DFT results

Within PBEsol, Gd2CN2O2 (space group P-3m1) is found to have a volume of the conventional unit cell (Z = 1) of 99.58 Å³ and a volume per atom of 14.23 Å³.

Within r2SCAN, SrCuIn (space group C2/m) is found to have a volume of the conventional unit cell of 312.4 Å³, a number of atoms in the cell of 12 and a volume per atom of 26.03 Å³.